Calculations on amorphous Si53C30H10N7 at 2.502 g/cm³ with r²SCAN+rVV10 (remark: a learned potential made the glass) yield a phonon entropy Sph (T = 300 K) of 1.41 k_B per atom and a ZPE of 105 meV per atom.

Calculations on amorphous Si34Ga20Te30Se16 with r²SCAN+rVV10 (remark: a learned potential made the glass) yield a phonon entropy Sph (T = 300 K) of 4.25 k_B per atom and a ZPE of 35.7 meV per atom.

With r²SCAN+rVV10, we obtain for amorphous As12Te50S38 (remark: a learned potential made the glass) a phonon entropy Sph (T = 300 K) of 5.14 k_B per atom and a ZPE of 26.9 meV per atom.

Calculations on amorphous As29In17Se54 with r²SCAN+rVV10 (remark: a learned potential made the glass) yield a phonon entropy Sph (T = 300 K) of 5.00 k_B per atom and a ZPE of 25.1 meV per atom.

With r2SCAN meta-GGA, we obtain for amorphous Zr62N38 (remark: a learned potential made the glass; some cells are partly ordered) a phonon entropy Sph (T = 300 K) of 2.99 k_B per atom and a ZPE of 51.0 meV per atom.

Calculations on amorphous 52.7Al2O3-25.9Y2O3-21.4HfO2 (mol%) with r²SCAN+rVV10 (remark: a learned potential made the glass) yield a phonon entropy Sph (T = 300 K) of 2.00 k_B per atom and a ZPE of 78.9 meV per atom.

With r²SCAN+rVV10, we obtain for amorphous Si0.84Zr0.16O1.24N0.507 (remark: a learned potential made the glass) a phonon entropy Sph (T = 300 K) of 1.64 k_B per atom and a ZPE of 101 meV per atom.

Calculations on amorphous Fe74Zr17C9 with r2SCAN meta-GGA (remark: a learned potential made the glass) yield a phonon entropy Sph (T = 300 K) of 3.52 k_B per atom and a ZPE of 39.8 meV per atom.

With r²SCAN+rVV10, we obtain for amorphous Si90H10 (2.199 g/cc) (remark: a learned potential made the glass) a phonon entropy Sph (T = 300 K) of 2.35 k_B per atom and a ZPE of 72.4 meV per atom.

Calculations on amorphous Si0.83Sr0.17O0.452N0.918 with r²SCAN+rVV10 (remark: a learned potential made the glass) yield a phonon entropy Sph (T = 300 K) of 1.62 k_B per atom and a ZPE of 101 meV per atom.

Calculations on amorphous As30Ge24Te26S20 with r²SCAN+rVV10 (remark: a learned potential made the glass) yield a phonon entropy Sph (T = 300 K) of 4.73 k_B per atom and a ZPE of 28.9 meV per atom.

With r2SCAN meta-GGA, we obtain for amorphous Co82Zr7B6Fe5 (remark: a learned potential made the glass; some cells are partly ordered) a phonon entropy Sph (T = 300 K) of 3.54 k_B per atom and a ZPE of 38.5 meV per atom.

Calculations on amorphous Sb35Ge15Se50 with r²SCAN+rVV10 (remark: a learned potential made the glass) yield a phonon entropy Sph (T = 300 K) of 5.24 k_B per atom and a ZPE of 23.3 meV per atom.

With r²SCAN+rVV10, we obtain for amorphous Sb17Ge5Se46Te32 (remark: a learned potential made the glass) a phonon entropy Sph (T = 300 K) of 5.62 k_B per atom and a ZPE of 21.0 meV per atom.

With r²SCAN+rVV10, we obtain for amorphous Sb15Ge9Te56S20 (remark: a learned potential made the glass) a phonon entropy Sph (T = 300 K) of 5.47 k_B per atom and a ZPE of 23.3 meV per atom.

With r²SCAN+rVV10, we obtain for amorphous Zn67Al33 oxide (remark: a learned potential made the glass) a phonon entropy Sph (T = 300 K) of 2.44 k_B per atom and a ZPE of 70.2 meV per atom.

With r²SCAN+rVV10, we obtain for amorphous Si57K30P13 oxide (remark: a learned potential made the glass) a phonon entropy Sph (T = 300 K) of 2.19 k_B per atom and a ZPE of 92.7 meV per atom.

With r²SCAN+rVV10, we obtain for amorphous 36.1Al2O3-63.9TiO2 (mol%) (remark: a learned potential made the glass) a phonon entropy Sph (T = 300 K) of 1.78 k_B per atom and a ZPE of 83.3 meV per atom.

With r²SCAN+rVV10, we obtain for amorphous Si0.69Mg0.31O1.127N0.376 (remark: a learned potential made the glass) a phonon entropy Sph (T = 300 K) of 1.64 k_B per atom and a ZPE of 98.2 meV per atom.

Calculations on amorphous Fe67Nb20B13 with r2SCAN meta-GGA (remark: a learned potential made the glass) yield a phonon entropy Sph (T = 300 K) of 3.37 k_B per atom and a ZPE of 42.5 meV per atom.

Calculations on amorphous 87.6SiO2-12.4La2O3 (mol%) with r²SCAN+rVV10 (remark: a learned potential made the glass) yield a phonon entropy Sph (T = 300 K) of 1.98 k_B per atom and a ZPE of 93.8 meV per atom.

With r²SCAN+rVV10, we obtain for amorphous 67.2Al2O3-27.6HfO2-5.2Ta2O5 (mol%) (remark: a learned potential made the glass) a phonon entropy Sph (T = 300 K) of 1.76 k_B per atom and a ZPE of 85.7 meV per atom.

With r²SCAN+rVV10, we obtain for amorphous 57.5HfO2-14.9Y2O3-27.6SiO2 (mol%) (remark: a learned potential made the glass) a phonon entropy Sph (T = 300 K) of 2.30 k_B per atom and a ZPE of 74.8 meV per atom.

With r²SCAN+rVV10, we obtain for amorphous Al58Si28Ca14 oxide (remark: a learned potential made the glass) a phonon entropy Sph (T = 300 K) of 1.76 k_B per atom and a ZPE of 91.8 meV per atom.